r2SCAN gives orthorhombic CuCoSnS<sub>4</sub> in Imma (600 K) a lattice thermal conductivity κ<sub>L</sub> in the a direction of 3.7 W/(m K), a lattice thermal conductivity κ<sub>l</sub> in the b direction of 3.5 W/(m K) and a κ<sub>L</sub> along c of 3.4 W/(m K).

SOGGA predicts that hexagonal Hf<sub>2</sub>GaC in P6<sub>3</sub>/mmc has an E<sub>f</sub> of -0.83 eV atom⁻¹.

HSE06 predicts that tetragonal Pr<sub>3</sub>Si<sub>6</sub>N<sub>11</sub> in P4bm has an electronic contribution to the dielectric constant of 4.87, a n of 2.21, a birefringence Δn of 0.067, a reflectivity below the band gap of 0.142 and an electronic polarizability of 33.6 Å³ per formula unit.

r2SCAN predicts that tetragonal MnNiGa in I4mm (remark: doubtful) has a lowest ω<sub>opt</sub>(Γ) (< 0 if imaginary) of 173.1 1/cm.

r2SCAN predicts that cubic Rh<sub>2</sub>CuBi in Fm-3m has an unscreened intraband plasma energy of 4.79 eV, a lowest plasmon frequency of 13.04 eV, a localized surface plasmon resonance quality factor −ε<sub>1</sub>/ε<sub>2</sub> at 633 nm of 0.14, a total solar absorptance of an opaque surface of 44 %, a luminous transmittance T<sub>lum</sub> for a 10 nm thin film of 31 % and a mean interband ε″ (800–2500 nm) of 28.

rVV10 gives an isolated sheet of rhombohedral TeSe<sub>2</sub> in R-3m (1 layer thick) a surface ionization potential (IP) of 5.78 eV.

r²SCAN+rVV10 predicts that K2CeI4Cl2 in C2/m has an occupation n_3p per K atom of 6.0, a centre of gravity of the occupied K 3p states with respect to the top of the valence band of -13.08 eV, an occupation n_5d per Ce atom of 2.1, an occupation n_4f per Ce atom of 1.0, a centre of gravity of the occupied Ce 4f states with respect to the top of the valence band of -1.02 eV and an occupation n_5p per I atom of 5.3.

r2SCAN gives orthorhombic Ti<sub>4</sub>BiN in Cmcm an average QTAIM atomic volume of Ti of 13.8 Å³, an average QTAIM atomic volume of Bi of 33.4 Å³ and an average QTAIM atomic volume of N of 11.3 Å³.